Computed values

Mg2B24C (P-4n2), self-trapped electron; DFT (r2SCAN) (remark: no self-trapped carrier was found); trapping energy 0.00 eV